Experimental results

composition & method & unit cell volume [Å³] \\
\hline
Ca2SiO4 (K2NiF4 type, I4/mmm, 14 atoms per cell, synthesized at 22-26 GPa, powder X-ray diffraction) & experiment & 148.1 \\
MoB2 (C32, P6/mmm, 3 atoms per cell, 68 at% B) & experiment & 24.49 \\